Calculated properties

Q: What does r2SCAN with spin–orbit coupling give for CaCuSF (No. 129)?
A: The energy separation of the spin-split valence bands is 0.00 meV, the valence-band spin-splitting coefficient α is 0.00 eV Å, the SOC-induced conduction-band spin splitting is 0.00 meV and the conduction-band spin-splitting coefficient α is 0.00 eV Å.

Task: estimate the r2SCAN with spin–orbit coupling result for SrZnPBr (No. 166).
Answer: energy separation of the spin-split valence bands 0.00 meV, valence-band spin-splitting coefficient α 0.00 eV Å, SOC-induced conduction-band spin splitting 0.00 meV and conduction-band spin-splitting coefficient α 0.00 eV Å

Task: estimate the r2SCAN with spin–orbit coupling result for AgCuHgGeS₄ (No. 82).
Answer: energy separation of the spin-split valence bands 0.00 meV, valence-band spin-splitting coefficient α 0.07 eV Å, SOC-induced conduction-band spin splitting 0.00 meV and conduction-band spin-splitting coefficient α 0.16 eV Å

Q: What does r2SCAN with spin–orbit coupling give for Ba3WP4 (Pbca)?
A: The energy separation of the spin-split valence bands is 0.00 meV, the valence-band spin-splitting coefficient α is 0.00 eV Å, the SOC-induced conduction-band spin splitting is 0.00 meV and the conduction-band spin-splitting coefficient α is 0.00 eV Å.

Q: What does r2SCAN with spin–orbit coupling give for RbLi₄NbO₅ (No. 2)?
A: The energy separation of the spin-split valence bands is 0.00 meV, the valence-band spin-splitting coefficient α is 0.00 eV Å, the SOC-induced conduction-band spin splitting is 0.00 meV and the conduction-band spin-splitting coefficient α is 0.00 eV Å.

Q: What does r2SCAN with spin–orbit coupling give for Tl₂Pb₃Br₈ (No. 12)?
A: The energy separation of the spin-split valence bands is 0.00 meV, the valence-band spin-splitting coefficient α is 0.00 eV Å, the SOC-induced conduction-band spin splitting is 0.00 meV and the conduction-band spin-splitting coefficient α is 0.00 eV Å.

Q: What does r2SCAN with spin–orbit coupling give for Rb₄PbU₃O₁₂ (No. 229)?
A: The energy separation of the spin-split valence bands is 0.00 meV, the valence-band spin-splitting coefficient α is 0.00 eV Å, the SOC-induced conduction-band spin splitting is 0.00 meV and the conduction-band spin-splitting coefficient α is 0.00 eV Å.

Task: estimate the r2SCAN with spin–orbit coupling result for C₉H₁₉B₁₀N (No. 2).
Answer: energy separation of the spin-split valence bands 0.00 meV, valence-band spin-splitting coefficient α 0.00 eV Å, SOC-induced conduction-band spin splitting 0.00 meV and conduction-band spin-splitting coefficient α 0.00 eV Å

Q: What does r2SCAN with spin–orbit coupling give for MgCdP₂O₇ (No. 5)?
A: The energy separation of the spin-split valence bands is 0.00 meV and the SOC-induced conduction-band spin splitting is 0.00 meV.

Q: What does r2SCAN with spin–orbit coupling give for BiAs₃S₆ (No. 11)?
A: The energy separation of the spin-split valence bands is 0.00 meV, the valence-band spin-splitting coefficient α is 0.00 eV Å, the SOC-induced conduction-band spin splitting is 0.00 meV and the conduction-band spin-splitting coefficient α is 0.00 eV Å.

Task: estimate the r2SCAN with spin–orbit coupling result for LaSnF7 (P21).
Answer: energy separation of the spin-split valence bands 1 meV and SOC-induced conduction-band spin splitting 0.00 meV

Task: estimate the r2SCAN with spin–orbit coupling result for LiBaSbSe₃ (No. 55).
Answer: energy separation of the spin-split valence bands 0.00 meV, valence-band spin-splitting coefficient α 0.00 eV Å, SOC-induced conduction-band spin splitting 0.00 meV and conduction-band spin-splitting coefficient α 0.00 eV Å

Task: estimate the r2SCAN with spin–orbit coupling result for TlNb(PO₄)₂ (No. 12).
Answer: energy separation of the spin-split valence bands 0.00 meV, valence-band spin-splitting coefficient α 0.00 eV Å, SOC-induced conduction-band spin splitting 0.00 meV and conduction-band spin-splitting coefficient α 0.00 eV Å

Task: estimate the r2SCAN with spin–orbit coupling result for C8H18Cl4N2O4Pt (P21/c).
Answer: energy separation of the spin-split valence bands 0.00 meV, valence-band spin-splitting coefficient α 0.00 eV Å, SOC-induced conduction-band spin splitting 0.00 meV and conduction-band spin-splitting coefficient α 0.00 eV Å

Q: What does r2SCAN with spin–orbit coupling give for CaZnO2 (Pna21)?
A: The energy separation of the spin-split valence bands is 0.00 meV and the SOC-induced conduction-band spin splitting is 0.00 meV.

Task: estimate the r2SCAN with spin–orbit coupling result for BaSnOS (No. 57).
Answer: energy separation of the spin-split valence bands 0.00 meV, valence-band spin-splitting coefficient α 0.00 eV Å, SOC-induced conduction-band spin splitting 0.00 meV and conduction-band spin-splitting coefficient α 0.00 eV Å

Q: What does r2SCAN with spin–orbit coupling give for BaSe₃ (barium triselenide) (No. 7)?
A: The energy separation of the spin-split valence bands is 0.00 meV, the valence-band spin-splitting coefficient α is 0.06 eV Å, the SOC-induced conduction-band spin splitting is 5 meV and the conduction-band spin-splitting coefficient α is 0.26 eV Å.

Task: estimate the r2SCAN with spin–orbit coupling result for WOBr₄ (tungsten oxytetrabromide) (No. 87).
Answer: energy separation of the spin-split valence bands 0.00 meV, valence-band spin-splitting coefficient α 0.00 eV Å, SOC-induced conduction-band spin splitting 0.00 meV and conduction-band spin-splitting coefficient α 0.00 eV Å

Task: estimate the r2SCAN with spin–orbit coupling result for BaCa₄Te₅ (No. 12).
Answer: energy separation of the spin-split valence bands 0.00 meV, valence-band spin-splitting coefficient α 0.00 eV Å, SOC-induced conduction-band spin splitting 0.00 meV and conduction-band spin-splitting coefficient α 0.00 eV Å

Q: What does r2SCAN with spin–orbit coupling give for Cs5S3 (I4/m)?
A: The energy separation of the spin-split valence bands is 0.00 meV, the valence-band spin-splitting coefficient α is 0.00 eV Å, the SOC-induced conduction-band spin splitting is 0.00 meV and the conduction-band spin-splitting coefficient α is 0.00 eV Å.

Q: What does r2SCAN with spin–orbit coupling give for NaNi₂S₃ (No. 164)?
A: The energy separation of the spin-split valence bands is 0.00 meV, the valence-band spin-splitting coefficient α is 0.00 eV Å, the SOC-induced conduction-band spin splitting is 0.00 meV and the conduction-band spin-splitting coefficient α is 0.00 eV Å.

Q: What does r2SCAN with spin–orbit coupling give for C₂₀H₁₈O₂ (No. 2)?
A: The energy separation of the spin-split valence bands is 0.00 meV, the valence-band spin-splitting coefficient α is 0.00 eV Å, the SOC-induced conduction-band spin splitting is 0.00 meV and the conduction-band spin-splitting coefficient α is 0.00 eV Å.

Q: What does r2SCAN with spin–orbit coupling give for Cu3TaTeSe3 (R3m)?
A: The energy separation of the spin-split valence bands is 0.00 meV, the valence-band spin-splitting coefficient α is 0.09 eV Å, the SOC-induced conduction-band spin splitting is 32 meV and the conduction-band spin-splitting coefficient α is 0.37 eV Å.

Task: estimate the r2SCAN with spin–orbit coupling result for RbCO₂N₄ (No. 15).
Answer: energy separation of the spin-split valence bands 0.00 meV, valence-band spin-splitting coefficient α 0.00 eV Å, SOC-induced conduction-band spin splitting 0.00 meV and conduction-band spin-splitting coefficient α 0.00 eV Å

Q: What does r2SCAN with spin–orbit coupling give for C₈H₂₂I₆N₂Sn₂ (No. 15)?
A: The energy separation of the spin-split valence bands is 0.00 meV, the valence-band spin-splitting coefficient α is 0.00 eV Å, the SOC-induced conduction-band spin splitting is 0.00 meV and the conduction-band spin-splitting coefficient α is 0.00 eV Å.